DFT results

Compound	Symmetry	System	Method	Longest distance from Li to its first shell of neighbours [Å]	Change in volume [%]
Li3Pt3Ca5Sr	Cm	external pressure of 2 GPa	DFT-r2SCAN	2.450	-7.267